Computed values

Formula; Symmetry; Theory; Remark; Result
rhombohedral CaCoPd2Ga4; No. 166; PBEsol+DMFT; -; electronic heat capacity coefficient γ 15.976 mJ/(mol K²)
a-In–As–Se (9 at.% In, 40 at.% As and 51 at.% Se); -; r2SCAN+rVV10; a learned potential made the glass; "vibrational entropy at 300 K 4.98 k_B per atom; zero-point energy 25.8 meV/atom"
monoclinic Tl3Cr2NpSe6; No. 12; r2SCAN+rVV10; -; "energy above hull 36 meV/atom; cohesive energy 3.87 eV/atom; states at Fermi level 0.18 per eV per atom; unenhanced Sommerfeld coefficient 5.2 mJ/(mol K²); density 7.86 g/cm³; formation energy with spin-orbit coupling -0.856 eV/atom"
a-Hf0.63Al0.37Ox; -; r2SCAN+rVV10; a learned potential made the glass; "vibrational entropy at 300 K 2.15 k_B per atom; zero-point energy 75.2 meV/atom"